Calculated properties

Q: What does r2SCAN meta-GGA give for SrHgRuO5 (space group No. 176)?
A: The unsigned on-site spin magnetic moment (Ru, w/ SOC) is 0.84 Bohr magnetons.

Task: estimate the r2SCAN meta-GGA result for Na$_{3}$Dy$_{3}$HfS$_{8}$ (space group #166).
Answer: E$_{form}$ -2.08 eV per atom

Task: estimate the r2SCAN meta-GGA result for Y$_{3}$AgGeS$_{7}$ (space group #173) (600 K).
Answer: phonon frequency at 50% of cumulative κ$_{lat}$ (grain size 100 nm) 48 cm-1 and phonon frequency at 90% of cumulative κ$_{lat}$ (grain size 100 nm) 103 cm-1

Task: estimate the r2SCAN+rVV10 result for Na$_{2}$InNpSe$_{4}$ (space group #10).
Answer: d$_{NN}$(In–Se) 2.80 Å, d$_{NN}$(Np–Se) 2.90 Å and d$_{NN}$(Na–Se) 2.96 Å